Q: What does HSE06 + SOC give for holes in ordered Mg₀.₁₂₅Zn₀.₈₇₅O (P3m1)?
A: The thermoelectric power (TEP) at room temperature with doping of 1e+18 per cubic centimetre is 643 uV/K, the thermoelectric power (TEP) at room temperature with doping of 1e+19 per cubic centimetre is 446 uV/K, the thermoelectric power (TEP) at room temperature with doping of 1e+20 per cubic centimetre is 254 uV/K and the thermoelectric power (TEP) at room temperature with doping of 1e+21 per cubic centimetre is 104 uV/K.

Q: What does r2SCAN give for Ti2Pd4In3 (C2/m)?
A: The bulk-to-shear modulus ratio is 4.39, the speed of longitudinal sound waves is 4.16 km s⁻¹, the shear wave velocity is 1.74 km s⁻¹, the vm is 1.97 km s⁻¹, the Debye temp. is 226 K and the minimum phonon thermal conductivity is 0.64 W/mK.

Q: What does HSE06 give for the Zr 3d5/2 core level of ordered PbZr₀.₇₅Ti₀.₂₅O₃ (I4mm)?
A: The EB referred to the valence-band maximum (VBM) is 178.19 eV.

Q: What does r²SCAN+rVV10 give for the nickel manganese telluride NiMn₂Te₆ (P-31m)?
A: The total DOS at the Fermi energy calculated with SOC is 0.37 per eV per atom.

Task: estimate the r²SCAN with HSE06 band edges result for a native N interstitial (Nᵢ) in LiSi₂N₃ (Cmc2₁) (in the growth that favours it most).
Answer: formation energy in the +3 charge state with the Fermi level at the valence band maximum 3.27 eV, formation energy in the +2 charge state with the Fermi level at the valence band maximum 2.54 eV, formation energy in the +1 charge state with the Fermi level at the valence band maximum 3.46 eV, formation energy in the 0 charge state with the Fermi level at the valence band maximum 6.14 eV, formation energy in the -1 charge state with the Fermi level at the valence band maximum 8.99 eV and formation energy in the -2 charge state with the Fermi level at the valence band maximum 12.95 eV

Task: estimate the PBEsol result for intermetallic Ru₃Co₂Rh₃ (Pmm2) (+1.5% shear strain between [010] and [001]).
Answer: magnetic moment 0.3 μB per atom

Task: estimate the HSE06 result for Tl (P6₃/mmc).
Answer: elastic stiffness c33 57.9 GPa, elastic stiffness c44 9.5 GPa and elastic stiffness c66 5.3 GPa
Experimentally, Tl (P63/mmc) has a C33 of 52.8 GPa (single crystal, 300 K), a C44 of 7.3 GPa (hcp, 300 K) and a C66 of 2.7 GPa (hexagonal, single crystal, 298 K).

Task: estimate the r2SCAN result for intermetallic RhPd₃In₄ (P4/mmm) (remark: metallic, and in good metals electrons carry most of the heat).
Answer: speed of longitudinal sound waves 4.09 km s⁻¹ and minimum phonon thermal conductivity 0.61 W/mK

Task: estimate the r2SCAN result for FeTa3N6 (Cm).
Answer: crystal density 8.14 g/cm³, energy relative to competing phases 103 meV per atom and crystal binding energy relative to isolated atoms 6.67 eV/atom

Task: estimate the HSE06 result for the H interstitial (Hᵢ) in ordered Mg₀.₂Cd₀.₈S (R3m).
Answer: (+/-) level relative to the valence band maximum 1.96 eV and (+/-) level's depth below the conduction band minimum 0.43 eV

Task: estimate the r2SCAN result for Y3FeGa3Sn2 (P-62m).
Answer: total DOS at the Fermi energy calculated with SOC 0.29 per eV per atom

Task: estimate the HSE06 result for the (11-20) surface plane of hafnium rhodium sulfide Hf₃RhS₆ (R-3) (9.1 Å film) (remark: doubtful: it includes the strain energy of another functional's geometry).
Answer: surface energy 0.6 J/m^2

Task: estimate the r²SCAN+U result for PbFe₂(P₂O₇)₂ (P-1).
Answer: stiffness coefficient c24 12.7 GPa, stiffness coefficient c25 -22.1 GPa, stiffness coefficient c26 4.1 GPa, stiffness coefficient c34 -12.0 GPa, stiffness coefficient c35 -7.1 GPa and stiffness coefficient c36 17.5 GPa

Task: estimate the r2SCAN result for intermetallic LaScPt₂Zn (I-4m2).
Answer: formation energy per atom -1.1 eV/atom

Task: estimate the r²SCAN + SOC result for the molybdenum germanide MoGe₂ (Pnma) (remark: The undoped crystal's own electrons and holes change the coefficient by 10 μV/K or more up to 10²¹ per cm³ at 300 K, up to 10²¹ at 600 K and up to 10²¹ at 900 K, and the second set's often at heavier doping and lower temperature too. Those values, of which some even have their sign reversed, hang on the overlap, and on giving electrons and holes the same relaxation time).
Answer: thermopower of the undoped material at room temperature assuming DOS-proportional scattering -24 uV/K, thermopower of the undoped material at 600 K assuming DOS-proportional scattering -39 uV/K and thermopower of the undoped material at 900 K assuming DOS-proportional scattering -50 uV/K

Q: What does r²SCAN and r²SCAN+rVV10 give for the barium calcium magnesium antimonide BaCaMgSb₂ (Cmc2₁) (remark: signs depend on the cell's orientation)?
A: The linear electrooptic coefficient r33 (ionic term) is 1.62 pm/V, the linear electrooptic coefficient r51 (ionic term) is 0.10 pm/V, the linear electrooptic coefficient r13 (ionic term) is -0.27 pm/V, the linear electrooptic coefficient r42 (ionic term) is -0.31 pm/V and the linear electrooptic coefficient r23 (ionic term) is -0.24 pm/V.